Cs2InGaSe4 (C2) by PBEsol+D3(BJ) -> volume of the unit cell 508.6 Å³, number of formula units Z 2
Ta4CN (I-4m2, #119) by GGA-PBEsol -> unit cell volume 161.1 Å³, number of formula units Z 2
C6H16N6O10Zn (C2/c) by r2SCAN+rVV10 -> unit cell volume (Z = 4) 1376 Å³, volume per atom 8.820 Å³
AgIrS2 (R-3m, #166) by HSE -> unit cell volume (hexagonal axes, 12 atoms) 235.6 Å³, volume per atom 19.63 Å³
RbSrIrH6 (F-43m) by DFT-LDA -> cell volume 468.4 Å³, number of formula units Z 4
Ga5AlN5P (Cm, #8) by GGA-PBEsol -> unit-cell volume (24 atoms) 304.1 Å³
Ti7In (Fm-3m, #225) by PET-MAD-S 1.6 (machine-learned potential) -> cell volume V (Z = 4) 563.9 Å³
Ga2Al4O9 (P-3c1, #165) by r²SCAN -> cell volume 266.1 Å³, number of atoms in the cell 30
Ba2Mg3O5 (Immm, #71) by r²SCAN -> cell volume (20 atoms) 285.3 Å³
Nb by revPBE -> conventional cell volume 36.61 Å³, number of atoms in the cell 2
Au2Ag3 (Immm) by GGA-PBEsol -> cell volume V (Z = 2) 167.3 Å³
SnZn2Se2Te (P3m1) by rev-vdW-DF2 -> conventional cell volume 161.2 Å³, number of formula units Z 1, volume per atom 26.86 Å³
ZnGe3O7 (C2, #5) by r²SCAN -> volume of the unit cell 244.3 Å³, number of formula units Z 2
Bi2Si3O9 (P6_3/m, #176) by PET-OMAD-S (machine-learned potential) -> unit cell volume 384.6 Å³, number of formula units Z 2
Sc5Ir (C2/m) by PET-MAD-S 1.6 (machine-learned potential) -> unit cell volume (12 atoms) 264.6 Å³, volume per atom 22.05 Å³
BaC (C2/m, #12) by r²SCAN -> unit-cell volume 277.6 Å³, number of atoms in the cell 8
Li2SrO2 (P-3m1, #164) by rigid-ion Morse (force field) -> volume of the conventional unit cell 58.66 Å³, number of formula units Z 1
alpha-Si3N4 (P31c, #159) by PET-OMat-S (machine-learned potential) -> cell volume V (Z = 4) 298.6 Å³
rocksalt RbH (Fm-3m, #225) by r²SCAN -> volume of the unit cell 216.4 Å³, number of atoms in the cell 8
CdSe (P6_3/mmc, #194) by rev-vdW-DF2 -> conventional cell volume (Z = 2) 111.3 Å³
La2O3 (R-3c, #167) by HSE -> volume of the unit cell (hexagonal axes) 525.9 Å³, number of formula units Z 6, volume per atom 17.53 Å³
EuBeSiO4 (P6_3, #173) by r2SCAN+rVV10 -> volume of the unit cell (14 atoms) 165.6 Å³
Sc5Ga3 (P6_3/mcm, #193) by vdW-DF2 -> conventional cell volume (Z = 2) 352.0 Å³, volume per atom 22.00 Å³
Nb3Bi (Pm-3n, #223) by PW91 -> unit cell volume 154.8 Å³, number of atoms in the cell 8, volume per atom 19.36 Å³